DFT results

Formula, Symmetry, Method, Plasma energy [eV], rms band velocity at the Fermi level [×10⁵ m/s], λ × ρ_0 [×10⁻¹⁶ Ω m²], Minimum plasma energy ħω_p [eV], "ω_p,max [eV]", Best-axis ρλ [×10⁻¹⁶ Ω m²]
EuTc2O8, #164, r2SCAN+rVV10, 0.51, 0.96, 270, 0.40, 0.56, 232